compound  symmetry  functional  remark  computed blueshift of the absorption onset from the bandgap [eV]  photon energy at which the direct absorption coefficient reaches 10 μm⁻¹ [eV]  direct contribution to the absorption coefficient at 589 nm [per μm]  ideal solar cell efficiency for a 0.5 μm thick absorber with direct absorption only [%]
KRbTeSe₄  No. 8  r2SCAN+rVV10 shifted to the HSE06 gap  -  0.15  2.03  12  25.2
TlRbTeSe₄  No. 8  r2SCAN+rVV10 shifted to the HSE06 gap  -  0.22  1.74  15  25.8
Mn₃Fe₂SbP₆O₂₄  No. 1  r2SCAN+U shifted to the HSE06 gap  -  0.63  4.50  0.21  12.0
manganese platinum oxide MnPt₂O₆  No. 162  r2SCAN shifted to the HSE06 gap  -  0.20  1.50  22  27.0
Ba2PrWO6  C2/m  r2SCAN+U shifted to the HSE06 gap  4f levels left out  1.57  2.58  0.33  7.2
Ni₂Mn₃FeP₆O₂₄  No. 1  r2SCAN+U shifted to the HSE06 gap  -  0.12  2.58  0.00  16.7
intermetallic Ba₂Sn  No. 62  r2SCAN shifted to the HSE06 gap  -  0.05  1.20  57  7.6
InF (indium(I) fluoride)  No. 57  r2SCAN+rVV10 shifted to the HSE06 gap  -  1.11  2.38  2.8  8.7
cesium beryllium vanadium telluride CsBeVTe₃  No. 11  r2SCAN+rVV10 shifted to the HSE06 gap  -  0.48  1.05  16  1.4
MgAsS₂Br  No. 12  r2SCAN+rVV10 shifted to the HSE06 gap  -  0.03  2.98  0.00  18.3
Cs2NaTlAs2  Ibam  r2SCAN+rVV10 shifted to the HSE06 gap  -  0.23  1.84  18  26.4
CmCd₃P₃  No. 194  r2SCAN shifted to the HSE06 gap  -  0.46  2.07  12  23.0
thallium zinc palladium fluoride TlZnPdF₆  No. 74  r2SCAN shifted to the HSE06 gap  -  0.47  3.20  0.00  3.6
Li3FeV(P2O7)2  P1  r2SCAN+U shifted to the HSE06 gap  -  2.05  4.45  0.00  0.2
cesium thallium cerium selenide Cs₃TlCe₂Se₆  No. 12  r2SCAN+rVV10 shifted to the HSE06 gap  -  0.17  1.86  15  27.2
Sr2Ca3P4  P21/c  r2SCAN shifted to the HSE06 gap  -  0.25  2.70  3.5  23.4
strontium chromium nitride Sr₅Cr₂N₇  No. 2  r2SCAN shifted to the HSE06 gap  -  0.15  3.26  0.00  13.3
Au2ZrTe3  C2/m  r2SCAN+rVV10 shifted to the HSE06 gap  -  0.04  1.41  34  22.7
CuK₂HCl₆  No. 14  r2SCAN+rVV10 shifted to the HSE06 gap  -  0.13  2.24  1.4  19.9
thallium promethium bismuth sulfide Tl₄Pm₃BiS₈  No. 166  r2SCAN+rVV10 shifted to the HSE06 gap  4f levels left out  0.86  2.97  0.00  7.6
strontium iron nitride Sr₂FeN₂  No. 2  r2SCAN shifted to the HSE06 gap  -  0.65  2.52  3.5  19.6